Simulation summary

tetragonal Fe2V (I4/mmm) by r2SCAN → resistivity–mean free path product along the worst axis 14.4 ×10⁻¹⁶ Ω m², spin polarisation of the current 15 %